Hf (hafnium) (P6/mmm); DFT (PBEsol) (remark: doubtful); conventional cell volume (3 atoms) 63.93 Å³; volume per atom 21.31 Å³
delafossite CoPdO$_{2}$; DFT (r2SCAN); conventional cell volume (hexagonal axes, Z = 3) 123.2 Å³
SnCu$_{6}$Sb (Pmm2); PET-MAD-S 1.6 (machine-learned potential); conventional cell volume (8 atoms) 114.3 Å³
Sn$_{3}$SeTe$_{2}$ (P$\bar{3}$m1); WC; conventional cell volume 180.6 Å³; number of atoms in the cell 6